Computed values

tetragonal Ti2Nb3Co4CuGe5 (I-4m2), temperature: 300 by hybrid DFT (HSE06) => κ_ph at 300 K along the most thermally conductive direction, from the BTE at the HSE06 level 22.67 W/m·K, isotopically pure mean κ_L at 300 K (HSE06, BTE) 20.80 W/m·K, relative contribution of four-phonon processes to the scattering of heat-carrying modes at 300 K, from the Boltzmann transport equation with HSE06 3.4 %, cutoff MFP giving half of the total lattice thermal conductivity at 300 K by the BTE with the HSE06 hybrid functional 51.1 nm, κ_lat (a axis, 300 K, HSE06 BTE) 22.67 W/m·K, lattice thermal conductivity κ_b at 300 K from HSE06 BTE calculations 22.67 W/m·K
triclinic La4O4(SeO3)Se (P-1), temperature: 300 by hybrid DFT (HSE06) => κ_ph at 300 K along the most thermally conductive direction, from the BTE at the HSE06 level 1.30 W/m·K, isotopically pure mean κ_L at 300 K (HSE06, BTE) 1.06 W/m·K, relative contribution of four-phonon processes to the scattering of heat-carrying modes at 300 K, from the Boltzmann transport equation with HSE06 22.9 %, cutoff MFP giving half of the total lattice thermal conductivity at 300 K by the BTE with the HSE06 hybrid functional 7.0 nm, κ_lat (a axis, 300 K, HSE06 BTE) 1.29 W/m·K, lattice thermal conductivity κ_b at 300 K from HSE06 BTE calculations 1.24 W/m·K
chalcopyrite MgGeAs2, temperature: 300 by hybrid DFT (HSE06) => κ_ph at 300 K along the most thermally conductive direction, from the BTE at the HSE06 level 17.12 W/m·K, isotopically pure mean κ_L at 300 K (HSE06, BTE) 16.11 W/m·K, relative contribution of four-phonon processes to the scattering of heat-carrying modes at 300 K, from the Boltzmann transport equation with HSE06 9.9 %, cutoff MFP giving half of the total lattice thermal conductivity at 300 K by the BTE with the HSE06 hybrid functional 177.3 nm, κ_lat (a axis, 300 K, HSE06 BTE) 15.04 W/m·K, lattice thermal conductivity κ_b at 300 K from HSE06 BTE calculations 15.04 W/m·K
chalcopyrite CuGaTe2, temperature: 300 by hybrid DFT (HSE06) => κ_ph at 300 K along the most thermally conductive direction, from the BTE at the HSE06 level 10.20 W/m·K, isotopically pure mean κ_L at 300 K (HSE06, BTE) 10.07 W/m·K, relative contribution of four-phonon processes to the scattering of heat-carrying modes at 300 K, from the Boltzmann transport equation with HSE06 15.4 %, cutoff MFP giving half of the total lattice thermal conductivity at 300 K by the BTE with the HSE06 hybrid functional 158.7 nm, κ_lat (a axis, 300 K, HSE06 BTE) 9.74 W/m·K, lattice thermal conductivity κ_b at 300 K from HSE06 BTE calculations 9.74 W/m·K; vs lab value: thermal conductivity = 0.064 W/(cm K) (chalcopyrite)
orthorhombic ordered Sn0.25Ge0.25Si0.5 (I2_12_12_1) by hybrid DFT (HSE06) => κ_ph at 300 K along the most thermally conductive direction, from the BTE at the HSE06 level 29.42 W/m·K, HSE06 isotope effect P = κ_pure/κ_nat − 1 on the lattice thermal conductivity at 300 K 11.1 %
monoclinic HfSi2O6 (C2/c) by hybrid DFT (HSE06) => κ_ph at 300 K along the most thermally conductive direction, from the BTE at the HSE06 level 14.30 W/m·K
zabuyelite (Li2CO3), temperature: 300 by hybrid DFT (HSE06) => κ_ph at 300 K along the most thermally conductive direction, from the BTE at the HSE06 level 8.93 W/m·K, isotopically pure mean κ_L at 300 K (HSE06, BTE) 7.02 W/m·K, relative contribution of four-phonon processes to the scattering of heat-carrying modes at 300 K, from the Boltzmann transport equation with HSE06 31.7 %, cutoff MFP giving half of the total lattice thermal conductivity at 300 K by the BTE with the HSE06 hybrid functional 35.6 nm, κ_lat (a axis, 300 K, HSE06 BTE) 8.36 W/m·K, lattice thermal conductivity κ_b at 300 K from HSE06 BTE calculations 7.60 W/m·K; vs lab value: thermal conductivity = 1.463 W/(m K) (solid)
orthorhombic LiNiMnO4 (Imma), temperature: 300 by hybrid DFT (HSE06) (remark: without scattering by spins, k-mesh untested) => κ_ph at 300 K along the most thermally conductive direction, from the BTE at the HSE06 level 27.16 W/m·K, isotopically pure mean κ_L at 300 K (HSE06, BTE) 25.30 W/m·K, κ_lat (a axis, 300 K, HSE06 BTE) 26.90 W/m·K, lattice thermal conductivity κ_b at 300 K from HSE06 BTE calculations 27.16 W/m·K, c-axis lattice thermal conductivity at 300 K from the Boltzmann transport equation with HSE06 19.99 W/m·K
spinel Sn3N4 by hybrid DFT (HSE06) => κ_ph at 300 K along the most thermally conductive direction, from the BTE at the HSE06 level 45.16 W/m·K